tungsten(110)/dititanium nitride (101) (anti-rutile type) | r2SCAN+rVV10 | work of separation 3.78 J/m² | work of adhesion (at most twice the metal's surface energy) 3.78 J/m² | contact angle 92 degrees | spacing 2.08 Å
La2CuIrAs2O2 (space group P-4m2) | DFT-r2SCAN | density of states within about 0.2 eV of the Fermi level 0.402 states/eV per atom
HfSi<sub>3</sub>O<sub>8</sub> (space group P2/m, #10) | DFT-r2SCAN | volume 9 Å³ per atom
Pt<sub>3</sub>Te<sub>2</sub> (space group Cmcm, #63) | r2SCAN, from the optical spectrum | plasma energy of the free electrons 4.87 eV